1. Cu3Si in Fm-3m, #225: r2SCAN net moment 0.00 μB/formula unit
2. Mn3PtP in P-4m2, #115: PBEsol+SOC net moment 0.00 μB/formula unit